First-principles data

DFT (r2SCAN) gives Sc2Sr2O5 (space group C2/m, monoclinic) a m_h* (4° from c) of 0.73 m0, a m_h* (∥ b) of 3.9 m0 and a m_h* (4° from a*) of 7.6 m0.
r2SCAN+rVV10 gives Mg2ICl3 (space group P-3m1) a hole effective mass in the ab plane of 1.6 m0 and a hole effective mass along c of 25 m0.
DFT (r2SCAN) gives Mg3Rb2F8 (space group C2/m, monoclinic) a m_h* (∥ b) of 11 m0, an effective hole mass along a direction 9° from the a axis of 26 m0 and a hole effective mass at 9° from the c* axis of 44 m0.
r2SCAN+rVV10 gives Sc2Rb2As2O (space group I4/mmm, tetragonal) a hole effective mass in the ab plane of 1.0 m0 and a hole effective mass along c of 2.8 m0.
r2SCAN+U gives Ba2CoSi2O7 (space group P-421m) a hole effective mass in the ab plane of 11 m0.
DFT (r2SCAN) gives Mg2PSe (space group Cm, monoclinic) a m_h* (∥ b) of 0.36 m0 and a hole effective mass along a of 8.9 m0.
r2SCAN+rVV10 predicts that C14H16N2S2 (space group P21/c) has a m_h* at 6° from [101] of 10 m0, a m_h* at 3° from [10−1] of 21 m0 and a m_h* (∥ b) of 25 m0.
DFT (r2SCAN) gives RuNaO2F2 (space group P2_1/c, monoclinic) a hole effective mass along c of 0.82 m0 and a m_h* (∥ b) of 6.6 m0.